Calculated properties

Crystal, Symmetry, Theory, Result
Pt₂PdCu₃, P4/mmm, EAM (force field), unit cell volume (6 atoms) 77.75 Å³
Sc₃PdGaAl₂Ge₂, Amm2, DFT-r2SCAN, unit cell volume 313.7 Å³; number of formula units Z 2; volume per atom 17.43 Å³
zirconium silicate (ZrSiO₄), I4₁/amd, DFT-r2SCAN, unit cell volume (Z = 4) 262.8 Å³
CsK2InCl4, P2/m, DFT-PBEsol, unit cell volume 264.9 Å³; number of formula units Z 1; volume per atom 33.11 Å³
VPt₃, P2₁/m, MACE-MPA-0 (machine-learned potential), unit cell volume 239.0 Å³; number of atoms in the cell 16
CaMnTeSO8, P3m1, PET-OMat-S (machine-learned potential), unit cell volume (12 atoms) 182.2 Å³; volume per atom 15.18 Å³
SrSbSe3, P212121, r2SCAN+rVV10, unit cell volume 2197 Å³; number of formula units Z 16; volume per atom 27.46 Å³
lithium hexafluoroplumbate (Li₂PbF₆), P3̄1m, r2SCAN+rVV10, unit cell volume 99.27 Å³; number of formula units Z 1; volume per atom 11.03 Å³